DFT results

At the r²SCAN level, a neutral Al vacancy defect (Vac_Al) in AlCrO₃ (R3̄) shows a change of the net moment by a vacancy of 1 μB.
At the r²SCAN level, La₃NiIn₁₁ (P4/mmm) shows a field gradient Vzz (Ni) of -1.55 ×10²¹ V/m², a field gradient's asymmetry (Ni) of 0.00, a quadrupole coupling size (Ni) of 6.06 MHz and a highest NQR line (Ni) of 3.03 MHz.
At the r²SCAN level, a (1 0 2)-oriented surface of Ti₂CoPd (P4/mmm) (Ti₂CoPd-terminated, with Ti₂CoPd beneath) shows a surface energy of 1.8 J/m2.
According to PET-MAD-S 1.6 (machine-learned potential), Y₃CuAl₅ (P6̄2m) has a lowest optical phonon at the zone centre (negative if imaginary) of 113.0 cm⁻¹.
According to r²SCAN, MnN (Pmmn) has a resistivity times mean free path along worst axis of 55.7 ×10⁻¹⁶ Ω m².
According to r²SCAN, indium trifluoride (Pnma) has a field gradient Vzz (In) of -8.39 ×10²¹ V/m², a field gradient's asymmetry (In) of 0.59, a quadrupole coupling size (In) of 157 MHz and a highest NQR line (In) of 25.4 MHz.
According to r²SCAN, Ca₂NiRhZn (Imm2) has a permittivity at 633 nm (ε1) of -2.0 and a permittivity at 633 nm (ε2) of 14.
When Na2GeO3 (Cmc21) is measured, the density is 3.31 g/cm³ (orthorhombic). According to r²SCAN, Na2GeO3 (Cmc21) has a density of 3.36 g/cm³, an energy above competing phases of -60 meV/atom and a cohesive energy of 4.37 eV/atom.
According to r2SCAN+U, CsCrF₆ (R3̄m) has an energy above hull of 0.0 meV/atom and a density of 3.54 g/cm³.
According to r2SCAN+rVV10, cubic TbHg(100) on a pyrochlore Bi₂Ru₂O₇(100) substrate, coincidence cell 2 has a work of separation of 6.32 J/m², a shortest distance across of 2.15 Å and a contact potential of -1.60 eV.
At the r2SCAN+rVV10 level, MnGe₆Se₈ (R3̄) shows a bulk over shear modulus of 1.80, a longitudinal sound speed of 3.07 km/s, a transverse sound speed of 1.73 km/s, a mean sound speed of 1.93 km/s, a Debye temperature of 197 K and a minimum lattice thermal conductivity of 0.43 W/(m K).
At the r2SCAN+rVV10 level, C₁₂H₁₄N₂O₆S (C2/c) shows a quadrupole coupling size (S) of 10.9 MHz and a highest NQR line (S) of 5.75 MHz.